Calculated properties

Formula & Symmetry & Functional & Result \\
\hline
B2 MgLa & Pm-3m, #221 & PET-OMAD-S (machine-learned potential) & cell volume V (Z = 1) 60.08 Å³ \\
Zn3Ni2Ti3 & P-62m, #189 & DFT-r2SCAN & cell volume V (8 atoms) 114.1 Å³ \\
Al4Ga2P3As3 & P-4m2, #115 & DFT-r2SCAN & cell volume V 259.3 Å³; number of atoms in the cell 12; volume per atom 21.61 Å³ \\
SiO2 & C2, #5 & DFT-PBEsol & cell volume V (Z = 8) 417.1 Å³ \\